First-principles data

- ordered BeTe₀.₅Se₀.₅ (I-42d, no. 122), interstitial beryllium (Beᵢ), at the defect's most favorable μ limit: r2SCAN with HSE06 band edges formation energy with Fermi level at valence band top (charge +2) 0.41 eV, formation energy with Fermi level at valence band top (charge +1) 2.03 eV, formation energy with Fermi level at valence band top (charge 0) 3.77 eV, formation energy with Fermi level at valence band top (charge -1) 6.67 eV, formation energy with Fermi level at valence band top (charge -2) 10.12 eV
- ZrNBr (R-3m): r2SCAN+rVV10 highest phonon frequency 707 cm-1, highest longitudinal phonon frequency at gamma 664 cm-1, mean phonon frequency 295 cm-1, Debye temperature of the mean phonon frequency 566 K, widest phonon gap 102 cm-1, zero point energy 54.8 meV/atom
- Y₃AgZn₃ (C2/m, no. 12): r²SCAN volume 22.6 Å³ per atom
- AuInGeS₃ (Cmcm, no. 63), valence-band holes: r2SCAN + spin-orbit coupling (remark: The undoped crystal's own electrons and holes change the coefficient by 10 μV/K or more up to 10¹⁸ per cm³ at 900 K, and the second set's often at heavier doping and lower temperature too. Those values hang on the gap, and on giving electrons and holes the same relaxation time. r2SCAN usually makes a gap too narrow. HSE06 gives these bands a gap of 1.23 eV) Seebeck coefficient at 900 K (doping 1e+18 per cm³) 465 μV/K, Seebeck coefficient at 900 K (doping 1e+19 per cm³) 407 μV/K, Seebeck coefficient at 900 K (doping 1e+20 per cm³) 215 μV/K